{"compound": "rhombohedral Sc₆TeO₁₂", "space_group": "R-3", "system": "negative charge carriers (e⁻)", "method": "HSE06+SOC", "max. power factor/τ (T = 300 K) [×10¹⁰ W/(m K² s)]": 5.7, "max. power factor/τ (T = 600 K) [×10¹⁰ W/(m K² s)]": 11, "max. power factor/τ (T = 900 K) [×10¹⁰ W/(m K² s)]": 12}